Calculated properties

amorphous In0.58Ga0.24Mg0.18Ox | r2SCAN+rVV10 (remark: a learned potential made the glass) | phonon entropy at 300 K 2.49 k_B per atom | zero-point energy 64.4 meV per atom
amorphous Zn0.65Ga0.2Ge0.15Ox | r2SCAN+rVV10 (remark: a learned potential made the glass) | phonon entropy at 300 K 2.62 k_B per atom | zero-point energy 64.7 meV per atom
amorphous Zr54Ti21Fe18Ni7 | r2SCAN (remark: a learned potential made the glass) | phonon entropy at 300 K 4.43 k_B per atom | zero-point energy 27.4 meV per atom
amorphous indium zinc oxide (In0.61Zn0.39O1.305) | r2SCAN+rVV10 (remark: a learned potential made the glass) | phonon entropy at 300 K 2.77 k_B per atom | zero-point energy 58.5 meV per atom
amorphous Al0.61Zr0.32Nb0.07Ox | r2SCAN+rVV10 (remark: a learned potential made the glass) | phonon entropy at 300 K 1.85 k_B per atom | zero-point energy 81.7 meV per atom
amorphous W–P–N (67 at.% W, 5 at.% P and 28 at.% N) | r2SCAN (remark: a learned potential made the glass) | phonon entropy at 300 K 3.45 k_B per atom | zero-point energy 48.4 meV per atom
amorphous SiO2-SrO (36.6 mol% SrO, balance SiO2) | r2SCAN+rVV10 (remark: a learned potential made the glass) | phonon entropy at 300 K 2.20 k_B per atom | zero-point energy 87.8 meV per atom
amorphous Hf76Mg19La5 oxide | r2SCAN+rVV10 (remark: a learned potential made the glass) | phonon entropy at 300 K 2.42 k_B per atom | zero-point energy 67.1 meV per atom
amorphous Ge–Sb–Te (31 at.% Ge, 34 at.% Sb and 35 at.% Te) | r2SCAN+rVV10 (remark: a learned potential made the glass) | phonon entropy at 300 K 5.50 k_B per atom | zero-point energy 21.0 meV per atom
amorphous Hf0.46La0.39Zr0.15Ox | r2SCAN+rVV10 (remark: a learned potential made the glass) | phonon entropy at 300 K 2.69 k_B per atom | zero-point energy 60.6 meV per atom
amorphous Si-Al-O-N (cation ratio Si:Al = 73:27, N/(N+O) = 0.62) | r2SCAN+rVV10 (remark: a learned potential made the glass) | phonon entropy at 300 K 1.37 k_B per atom | zero-point energy 106 meV per atom
amorphous Hf0.45Y0.28Al0.27Ox | r2SCAN+rVV10 (remark: a learned potential made the glass) | phonon entropy at 300 K 2.29 k_B per atom | zero-point energy 71.0 meV per atom